bismuth tellurium iodide (P3m1, No. 156) was studied in HSE06, where its theoretical direct gap E_g^dir equals 1.62 eV and its bandgap calculated with spin–orbit coupling (SOC) equals 0.34 eV. Experimentally, it has an optical gap of 0.45 eV (295 K, indirect edge, includes energy of participating phonon, absorption edge). Experimentally, BiTeI (P-3m1) has a band gap of 0.38 eV.

Within r2SCAN, cadmium pyrosulfate (C2, No. 5) is found to have a formation energy of -1.40 eV/atom.